* TmNi₂B₂C (space group I4/mmm, #139): PBE+D3 formation enthalpy -0.55 eV per atom
* MgCuAgHfTe₄ (space group I-4, #82): DFT-PBEsol (remark: doubtful) ε_s 11.8
* hexagonal InGaO3 (space group P63/mmc): hybrid DFT (HSE06) minimum direct CB1–CB2 splitting near the CBM (HSE06, up to 5 eV) 1.89 eV
* TbHg(110)/K₂HgO₂(110): r2SCAN+rVV10 (remark: this method failed a lab check: work of separation) work of separation 2.75 J/m^2
* vacancy-ordered double perovskite K₂PtBr₆: r2SCAN+rVV10 E above hull 0.0 meV/atom, cohesive energy (E_coh) 3.02 eV per atom, mass density 4.67 g cm⁻³, E_form (SOC) -1.141 eV per atom; vs experimental value: density 4.54 g/cm³, formation enthalpy -1021.3 kJ/mol (298 K)
* Tl₃MoF₆ (space group R-3m, #166): r2SCAN+U magnetic moment per atom 0.30 Bohr magnetons per atom
* Hf₃Ag₅ (space group P4/mmm, #123): DFT (r2SCAN) unscreened Drude plasma energy 3.62 eV, smallest eigenvalue of the unscreened plasma frequency tensor 3.53 eV, lowest-energy plasmon 11.87 eV, quasi-static Q_LSPR (−ε_1/ε_2) at 633 nm 0.26, solar absorptance α_s (opaque) 34 %, visible light transmission (VLT) through a 10 nm film 19 %
* Ag12ZnAl6 (space group R-3): DFT (r2SCAN) 15 component of the elastic stiffness tensor in Voigt notation -16.9 GPa
* Zr4NbFe5 (space group P4/mmm): DFT (r2SCAN) cell volume per atom 15.8 Å³/atom
* InGa₃N₄ (space group P-43m, #215), substitutional carbon on the nitrogen site, host decomposition products as atomic reservoirs: r2SCAN with HSE06 band edges energy of defect formation with the Fermi level at the gap centre 3.15 eV
* NaHg (space group Pm-3m): WC (remark: doubtful: it includes the strain energy of another functional's geometry) energy relative to the Cmcm phase 16.32 meV/atom
* Sc₂ZnP (space group Amm2, #38): DFT (r2SCAN) worst-axis resistivity scaling figure of merit ρ_0 × λ 27.4 ×10⁻¹⁶ Ω m²
* HfNi₄Al₃ (space group P4/mmm, #123): DFT (r2SCAN) unscreened Drude plasma energy 5.15 eV, lowest-energy plasmon 17.37 eV, solar absorptance α_s (opaque) 44 %, visible light transmission (VLT) through a 10 nm film 33 %, hyperbolic bandwidth 0.00 eV, average interband ε₂ between 800 and 2500 nm 26
* HfTaNbC₃ (space group Imm2, #44), -1% uniaxial strain parallel to [100]: SevenNet-0 (machine-learned potential) softest optical mode frequency at q = 0 (negative if unstable) 84.58 cm-1
* CrRh₇Se₃₆Cl₂₄ (space group P1, #1): r2SCAN+rVV10 (remark: the magnetic order is undecided) max. atomic moment 2.60 μ_B, saturation magnetization 0.02 T, energy change from FM to the most stable non-FM ordering 0.0 meV per magnetic atom
* Ta₃Si₂(110) (space group P4/mbm, #127), Ta₂Si₂ termination above Si and, on the other side, Si termination above Ta: DFT (r2SCAN) average surface energy 2.50 J/m^2, mean tensile surface stress averaged over in-plane directions 2.3 N/m
* Er₄CdS₇ (space group Cm, #8): r2SCAN+rVV10 formation enthalpy -2.13 eV per atom
* NbV₅W₆ (space group Immm, #71): DFT (r2SCAN) cell volume per atom 14.8 Å³/atom
* dhcp Al (space group P63/mmc): DFT (r2SCAN) nearest-neighbour Al–Al distance 2.82 Å
* K₃TaSeS₃ (space group R3c, #161): DFT (r2SCAN) high-frequency dielectric constant 3.67
* K₂Na₉LiAl₂As₆ (space group P1, #1): DFT (r2SCAN) cell volume per atom 23.9 Å³/atom
* BaThBr₆ (space group Pmma, #51): r2SCAN+rVV10 upper limit of the phonon spectrum 182 cm-1, frequency of the uppermost LO branch as q → 0 182 cm-1, mean phonon frequency 103 cm-1, Debye temp. (from avg. phonon frequency) 197 K, largest phonon band gap 0 cm-1, energy of zero-point lattice vibrations 19.1 meV/atom
* Pr₂AlGe₆ (space group C2/m, #12): DFT (r2SCAN) density of states at the Fermi energy 0.24 per eV per atom
* Mg₂ScMoO₆ (space group P1, #1): r2SCAN+U mean-field critical temperature 11 K, asymptotic Curie temperature 0.61 K